Within PBEsol, NiMn2Pt6Fe3 (C2/m) (remark: not the ground state) is found to have a magnetic moment of 18.0 μB/formula unit.
Al2Ca2O5 (Ima2) was studied in PBE, where its magnetic moment equals 0.00 μB/formula unit.
Within r²SCAN+rVV10, cristobalite-type BPO4 (I-4) is found to have a magnetic moment of 0.00 μB/formula unit.
NiTh (Cmcm) was studied in r2SCAN, where its magnetic moment equals 0.00 μB/formula unit.
Ti2Li3B6 (P-6m2) was studied in r2SCAN, where its magnetic moment equals 0.00 μB/formula unit.
Within PBEsol, Ca2IrAlO6 (C2/m) (remark: another spin order may be lower) is found to have a magnetic moment of 0.78 μB/formula unit.
Within r2SCAN, Ni4Pd3Fe (Immm) (remark: another spin order may be lower) is found to have a magnetic moment of 7.41 μB/formula unit.
CuNa4TeO6 (C2/c) was studied in r2SCAN, where its magnetic moment equals 1.00 μB/formula unit.
Within r²SCAN+rVV10, ZrBa2Te2Se2 (I4/mmm) is found to have a magnetic moment of 0.00 μB/formula unit.
AlGa24In7O48 (Cm) was studied in B3LYP, where its magnetic moment equals 0.00 μB/formula unit.
Within r2SCAN, Sr6YScB6O18 (R-3) is found to have a magnetic moment of 0.00 μB/formula unit.
Within PBEsol, Ca2AgSi2 (C2/m) is found to have a magnetic moment of 0.00 μB/formula unit.